Simulation summary

crystal, symmetry, theory, "electrons per atom (filled shells, Nb 4d)", "band centre from the Fermi level (filled shells, Nb 4d) [eV]", "electrons per atom (filled shells, Ir 5d)", "band centre from the Fermi level (filled shells, Ir 5d) [eV]", "electrons per atom (filled shells, Ge 4s)", "band centre from the Fermi level (filled shells, Ge 4s) [eV]"
Ca₂NbIr₄Ge₃, P-4m2, r²SCAN, 4.2, -3.14, 8.2, -3.17, 1.4, -9.70